Simulation summary

PbSbO2Cl (space group Cmcm) / r²SCAN / conventional cell volume (Z = 4) 379.8 Å³ / volume per atom 18.99 Å³
RuBi2 (space group Pnnm) / r²SCAN / cell volume V (Z = 2) 144.4 Å³
AgSc2AsSe2 (space group I-4m2) / PET-OMat-S (machine-learned potential) / conventional cell volume (12 atoms) 339.5 Å³ / volume per atom 28.29 Å³
RuBi3Ag20F32 (space group I-4, #82) / HSEsol / volume of the conventional unit cell 1525 Å³ / number of formula units Z 2 / volume per atom 13.62 Å³
ordered Hf0.5Zr0.5N (space group P4/mmm, #123) / PW91 / unit cell volume 47.67 Å³ / number of atoms in the cell 4
Si4OCl4 (space group P2/m, #10) / r²SCAN+D4 / unit-cell volume (9 atoms) 225.6 Å³ / volume per atom 25.07 Å³
AlCu5P (space group P4/mmm, #123) / r²SCAN / unit-cell volume 88.90 Å³ / number of formula units Z 1
Ta2ZrHfSi2 (space group I4mm, #107) / BEEF-vdW / conventional cell volume 217.0 Å³ / number of formula units Z 2
NpO5P (space group Pnma, #62) / r²SCAN+U / conventional cell volume (28 atoms) 414.7 Å³
YSbTe4 (space group Pccm, #49) / optB86b-vdW / conventional cell volume (Z = 8) 1428 Å³
IrTlCs2Br6 (space group Fm-3m, #225) / r²SCAN / volume of the unit cell 1414 Å³ / number of atoms in the cell 40
Fe2Mn2N (space group P4/mmm, #123) / PBE / cell volume 53.85 Å³ / number of atoms in the cell 5 / volume per atom 10.77 Å³